Simulation summary

At the r2SCAN level, K2YbMoO4(PO4) (Ibca) shows a distance to the convex hull of 0.0 meV per atom, a cohesive energy of 5.40 eV per atom, a density of 4.16 g/cm³ and a formation energy with SOC of -2.681 eV per atom.
According to r²SCAN+U, La2CoHfO6 (P21/c) has a distance to the convex hull of 2 meV per atom, a density of 7.65 g/cm³ and a formation energy with SOC of -3.355 eV per atom.
In experiments on MnS2 (cubic, Pa-3), the density is 3.463 g/cm³. According to r²SCAN+rVV10, MnS2 (P-3m1) has a distance to the convex hull of 0.0 meV per atom, a cohesive energy of 4.00 eV per atom and a density of 3.62 g/cm³.
At the r²SCAN+rVV10 level, C$_{18}$H$_{15}$Cl$_3$N$_2$Zn (P-1, No. 2) shows a distance to the convex hull of 162 meV per atom, a cohesive energy of 5.02 eV per atom and a density of 1.73 g/cm³.
At the r²SCAN+U+rVV10 level, Na5MnI8 (Cmmm) shows a distance to the convex hull of 60 meV per atom, a density of 3.98 g/cm³ and a formation energy with SOC of -1.163 eV per atom.
At the r²SCAN+rVV10 level, C$_{12}$H$_{19}$BiN$_2$O$_4$S (Pc, No. 7) shows a distance to the convex hull of 185 meV per atom, a cohesive energy of 4.47 eV per atom, a density of 2.08 g/cm³ and a formation energy with SOC of -0.274 eV per atom.
According to r2SCAN, CaBiIn2O6 (R3) has a distance to the convex hull of 61 meV per atom, a cohesive energy of 4.50 eV per atom, a density of 6.92 g/cm³ and a formation energy with SOC of -1.829 eV per atom.
At the r²SCAN+rVV10 level, C32H36N8O2Tl2 (P-1) shows a distance to the convex hull of 246 meV per atom, a cohesive energy of 4.76 eV per atom, a density of 2.12 g/cm³ and a formation energy with SOC of -0.013 eV per atom.
At the r2SCAN level, the calcium magnesium fluoride Ca$_4$MgF$_{10}$ (I4/m, No. 87) shows a distance to the convex hull of 55 meV per atom, a cohesive energy of 5.36 eV per atom and a density of 3.26 g/cm³.
At the r2SCAN level, the platinum scandium tantalum oxide PtScTaO$_6$ (P4$_2$nm, No. 102) shows a distance to the convex hull of 53 meV per atom, a cohesive energy of 6.33 eV per atom, a density of 8.25 g/cm³ and a formation energy with SOC of -2.488 eV per atom.
According to r²SCAN+rVV10, monoclinic K2Dy2USe6 (C2/m) (remark: 4f levels left out) has a distance to the convex hull of 11 meV per atom, a density of 5.42 g/cm³ and a net moment of the non-4f electrons of 0.00 μB per formula unit.
At the r²SCAN+U+rVV10 level, W$_6$PCl$_{17}$ (C2, No. 5) shows a distance to the convex hull of 137 meV per atom and a density of 5.10 g/cm³.
According to r2SCAN, KCo2Se2 (I4/mmm) has a distance to the convex hull of 45 meV per atom, a cohesive energy of 3.68 eV per atom and a density of 5.01 g/cm³.
At the r2SCAN level, Ag$_2$Si$_2$O$_5$ (Pbcn, No. 60) shows a distance to the convex hull of 40 meV per atom, a cohesive energy of 5.28 eV per atom and a density of 4.62 g/cm³.
At the r2SCAN level, LaTiSbO$_6$ (P312, No. 149) shows a distance to the convex hull of 8 meV per atom, a cohesive energy of 5.98 eV per atom, a density of 5.48 g/cm³ and a formation energy with SOC of -2.838 eV per atom.
According to r²SCAN+rVV10, Sc$_2$CF$_2$ (R-3m, No. 166) has a distance to the convex hull of 21 meV per atom, a cohesive energy of 6.29 eV per atom and a density of 3.58 g/cm³.